{"compound": "stannite SnCdCu2Se4", "system": "Va_Cu migration, path: the easiest that leads in all three directions", "method": "r²SCAN on a learned potential's paths", "activation energy for migration in all three dimensions [eV]": 1.15}
{"compound": "vysotskite (PdS)", "space_group": "P42/m", "system": "Pd migration by the vacancy mechanism, charge: 2, path: the easiest that leads in all three directions", "method": "r²SCAN on a learned potential's paths", "activation energy for migration in all three dimensions [eV]": 1.88}
{"compound": "TiSn7O16", "space_group": "Immm", "system": "O migration by the vacancy mechanism, charge: -2, path: the easiest that leads in all three directions", "method": "r²SCAN on a learned potential's paths", "activation energy for migration in all three dimensions [eV]": 1.74}
{"compound": "ZnBa2O3", "space_group": "C2/c", "system": "Va_Zn migration, ion charge: 2, path: the easiest that leads in all three directions", "method": "r²SCAN on a learned potential's paths", "activation energy for migration in all three dimensions [eV]": 4.12}
{"compound": "Cr2SrO4", "space_group": "Pmmn", "system": "Va_O migration, ion charge: -2, path: the easiest that leads in all three directions", "method": "r²SCAN+U on a learned potential's paths", "activation energy for migration in all three dimensions [eV]": 2.88}
{"compound": "monoclinic ZrO2", "space_group": "P2_1/c", "system": "Va_O migration, ion charge: -2, path: the easiest that leads in all three directions", "method": "r²SCAN on a learned potential's paths", "activation energy for migration in all three dimensions [eV]": 1.21}